Formula, Space group, Method, Result
Mg2AlTaO6, "Fm-3m, #225", MACE-MPA-0 (machine-learned potential), unit cell volume 445.1 Å³; number of atoms in the cell 40
Mg3PtZn2, "P4/mmm, #123", r²SCAN+SOC, unit cell volume 99.93 Å³; number of atoms in the cell 6
Y3Ir7B2, "R-3m, #166", r²SCAN, "conventional cell volume (hexagonal axes, Z = 3) 564.8 Å³"
ScPdP, P-62m, r²SCAN, volume of the unit cell 142.6 Å³; number of formula units Z 3
CuIn3, "R-3m, #166", GGA-PBEsol, "volume of the unit cell (hexagonal axes, Z = 3) 258.5 Å³"
Rb2Te, "Pnma, #62", HSE06+D3, unit-cell volume 504.6 Å³; number of formula units Z 4
Ba8In8O19, "Cm, #8", HSE, unit-cell volume 1212 Å³; number of formula units Z 2; volume per atom 17.31 Å³
YbMgGa, "P-62m, #189", r²SCAN, unit-cell volume 205.9 Å³; number of atoms in the cell 9
In6ClBr5, "C2/m, #12", SevenNet-l3i5 (machine-learned potential), volume of the conventional unit cell (Z = 2) 779.8 Å³
In2AsSb, "P3m1, #156", PET-OMat-S (machine-learned potential), unit cell volume 132.5 Å³; number of formula units Z 1
Ag, -, PBE+D3(BJ), conventional cell volume 67.44 Å³; number of atoms in the cell 4
Mg(SO3F)2·2H2O, "P-1, #2", r²SCAN+rVV10, cell volume 182.1 Å³; number of atoms in the cell 17
W, -, GGA-PBE, unit cell volume (2 atoms) 32.33 Å³
YGaO3, "R-3c, #167", SevenNet-0 (machine-learned potential), cell volume V (hexagonal axes) 341.3 Å³; number of formula units Z 6
Y2RhGe, "Amm2, #38", r²SCAN, unit cell volume 177.7 Å³; number of atoms in the cell 8
TiMoRu2, "P4/mmm, #123", GGA-PBE, unit cell volume (Z = 1) 59.33 Å³; volume per atom 14.83 Å³
sinoite (Si2N2O), -, DFT-LDA, unit-cell volume (Z = 4) 237.1 Å³; volume per atom 11.86 Å³
Lu5In3, "P63/mcm, #193", GGA-PBE, unit cell volume (16 atoms) 436.3 Å³
Ba2SiN2Cl2, C2/m, GGA-PBE, unit cell volume (14 atoms) 375.2 Å³; volume per atom 26.80 Å³
Hg3NI3, "Pm, #6", AM05, volume of the unit cell 210.1 Å³; number of formula units Z 1
Si, -, BLYP, unit cell volume (8 atoms) 169.6 Å³
BaGa4Sn12, "Im-3, #204", r²SCAN, unit cell volume (Z = 2) 941.1 Å³
Li2SnF6, "P-31m, #162", r²SCAN+rVV10, unit-cell volume 106.9 Å³; number of atoms in the cell 9; volume per atom 11.88 Å³
Hf3Ge2, "P4/mbm, #127", GGA-PBEsol, cell volume (Z = 2) 183.2 Å³